Simulation summary

[DFT-HSE06] RbTlUBr6 (P-31c): size of the largest magnetic moment inside any uranium atomic sphere = 1.95 μ_B